First-principles data

[DFT-HSE06] Mg₂GaSbN₄ [Pmn2₁, No. 31]: calculated Eg (direct) = 2.64 eV